{"formula": "cubic UIn3", "sg": "Pm-3m, No. 221", "xc": "PBEsol+SOC", "remark": "not the ground state", "magnetic moment per formula unit [μB]": 2.23}
{"formula": "trigonal SrPtAsO6", "sg": "P312, No. 149", "xc": "r²SCAN", "magnetic moment per formula unit [μB]": 1.00}
{"formula": "MnTiO3", "sg": "Pnma", "xc": "PBEsol+U", "remark": "not the ground state", "magnetic moment per formula unit [μB]": 5.0}
{"formula": "tetragonal Li2CuVS4", "sg": "P-42m, No. 111", "xc": "HSE06", "magnetic moment per formula unit [μB]": 0.00}